Calculated properties

- SrZn₂Cl₆ (space group No. 12): r2SCAN volume per atom 28.4 Å³ per atom
- La₂Th₂S₇ (space group No. 44): HSE06 computed smallest direct gap 1.67 eV, bandgap calculated with spin–orbit coupling (SOC) 1.33 eV, computed SOC-corrected minimum direct gap 1.67 eV
- NaFeAlH₆ (space group No. 149): r2SCAN m_e* 1.10 m0
- AgZn2AlSe4 (space group I-42m), Al on Zn's site: r²SCAN with HSE06 band edges (1+/0) defect level above the top of the valence band 2.19 eV, donor ionization energy (1+/0) 0.02 eV